Calculated properties

[GGA-PBEsol] BeSn2ZnTe4 in C2/m: volume of the conventional unit cell (16 atoms) = 406.7 Å³, volume per atom = 25.42 Å³
[r²SCAN] MgPbP2 in I-42d: conventional cell volume = 422.6 Å³, number of atoms in the cell = 16